First-principles data

formula & symmetry & functional & result \\
\hline
TlAgSe & Pnma & PBEsol & cell volume V (Z = 4) 280.6 Å³ \\
In2Y2S & R-3m & HSE06 & cell volume V (hexagonal axes, Z = 3) 396.5 Å³ \\
Ni2In-type dicobalt germanide & - & PBEsol & cell volume V (Z = 2) 66.55 Å³ \\
Sn3Ge8Si & P3m1 & PBEsol & cell volume V 304.5 Å³; number of atoms in the cell 12; volume per atom 25.37 Å³ \\
Ag4SrBaGe2Si2 & Amm2 & SevenNet-l3i5 (machine-learned potential) & cell volume V (20 atoms) 445.0 Å³ \\
Ti2Zr2HfN5 & C2/m & SevenNet-0 (machine-learned potential) & cell volume V 224.3 Å³; number of formula units Z 2; volume per atom 11.21 Å³ \\
Al3Sc2YN6 & P2/m & PET-MAD-S 1.6 (machine-learned potential) & cell volume V (12 atoms) 131.1 Å³; volume per atom 10.92 Å³ \\
Ga2InY3La3Ge3 & C2 & r2SCAN & cell volume V 630.3 Å³; number of formula units Z 2 \\
GaCu2Nb & P4/mmm & r2SCAN & cell volume V (Z = 1) 55.65 Å³ \\
Bi2Sr3BaO & Immm & HSE12+SOC & cell volume V 464.8 Å³; number of atoms in the cell 14; volume per atom 33.20 Å³ \\
AlFeCr7Ta3 & P3m1 & SOGGA & cell volume V (Z = 1) 155.5 Å³; volume per atom 12.96 Å³ \\
TaNb2O6 & P21/c & r2SCAN & cell volume V 421.2 Å³; number of formula units Z 4 \\
zirconium nickel tin & P63mc & MACE-MPA-0 (machine-learned potential) & cell volume V (Z = 2) 111.4 Å³ \\
SnIn6Ca2 & P-3m1 & r2SCAN & cell volume V 247.0 Å³; number of formula units Z 1 \\
ordered Zn0.5Cd0.5 & Fd-3m & PBEsol & cell volume V (16 atoms) 290.5 Å³ \\
Cd3HgS3Se & Pm & AM05 & cell volume V 208.7 Å³; number of atoms in the cell 8 \\
Al2MgSi2 & P-3m1 & PBEsol & cell volume V (5 atoms) 94.13 Å³ \\
KCOF3 & P21/c & r2SCAN & cell volume V (24 atoms) 329.0 Å³ \\
Sr13Ba2 & P-1 & r2SCAN & cell volume V 850.8 Å³; number of formula units Z 1; volume per atom 56.72 Å³ \\
ReW & Pm-3m & MACE-MPA-0 (machine-learned potential) & cell volume V 30.79 Å³; number of formula units Z 1 \\
VCsTeO5 & P21/c & r2SCAN+rVV10 & cell volume V (32 atoms) 565.1 Å³; volume per atom 17.66 Å³ \\
Ga4B3N6Sb & R3m & r2SCAN & cell volume V (hexagonal axes, 42 atoms) 451.2 Å³ \\
Mg2ZnTi & P4/mmm & optB86b-vdW & cell volume V 71.20 Å³; number of atoms in the cell 4 \\
HfFeNaO4 & Pmc21 & PBE+U & cell volume V (28 atoms) 328.2 Å³ \\